With r2SCAN+rVV10 with HSE06 band edges, we obtain for ZnAs2 (100) on top of Sb2Se3 (101) a valence offset (film less substrate) of 0.916 eV and a conduction offset (film less substrate) of 0.455 eV. With r2SCAN+rVV10 with HSE06 band edges, we obtain for BaSiO3 (001) on top of NaF (100) a valence offset (film less substrate) of 2.07 eV and a conduction offset (film less substrate) of -0.31 eV.